Computed values

- cubic Nb$_6$IrAl (Pm$\bar{3}$): PBEsol+DMFT electronic specific-heat coefficient γ 18.592 mJ/(mol K²)
- Ba2Sr3Al9 (R-3m): DFT-r2SCAN distance to the convex hull 19 meV atom⁻¹, cohesive energy (E$_{coh}$) 3.27 eV atom⁻¹, electronic DOS g(E$_F$) 0.51 per eV per atom, γ$_{bare}$ 16.8 mJ/(mol K²), calculated density 3.51 g cm⁻³
- orthorhombic CaY$_3$Se$_4$ (Cmmm): DFT-r2SCAN distance to the convex hull 14 meV atom⁻¹, cohesive energy (E$_{coh}$) 5.14 eV atom⁻¹, electronic DOS g(E$_F$) 0.43 per eV per atom, γ$_{bare}$ 8.08 mJ/(mol K²), calculated density 5.33 g cm⁻³
- monoclinic Au(SeH)Se (C2/m): r2SCAN+rVV10 distance to the convex hull 35 meV atom⁻¹, cohesive energy (E$_{coh}$) 2.90 eV atom⁻¹, electronic DOS g(E$_F$) 0.04 per eV per atom, γ$_{bare}$ 0.40 mJ/(mol K²), calculated density 7.28 g cm⁻³, formation enthalpy with spin-orbit coupling -0.020 eV atom⁻¹
- Li2BaIrBr8 (P2/m): r2SCAN+rVV10 distance to the convex hull 83 meV atom⁻¹, cohesive energy (E$_{coh}$) 3.34 eV atom⁻¹, electronic DOS g(E$_F$) 0.21 per eV per atom, γ$_{bare}$ 5.8 mJ/(mol K²), calculated density 4.91 g cm⁻³, formation enthalpy with spin-orbit coupling -1.271 eV atom⁻¹
- amorphous Ge34As26Se40: r2SCAN+rVV10 (remark: a learned potential made the glass) phonon contribution to the entropy at room temperature 4.67 k_B per atom, zero-point energy 28.0 meV atom⁻¹
- Cu2MoSe4 (I-42m): r2SCAN+rVV10 vib. entropy (50 K) 35.7 J/(mol K), vib. entropy (100 K) 93.1 J/(mol K), vib. entropy (200 K) 185.5 J/(mol K), vib. entropy (298 K) 248.5 J/(mol K), vib. entropy (600 K) 366.1 J/(mol K), vib. entropy (1000 K) 454.3 J/(mol K)
- Pd4Ni (I4/mmm), -2% uniaxial strain along [110]: PBEsol+DMFT electronic specific-heat coefficient γ 43.525 mJ/(mol K²)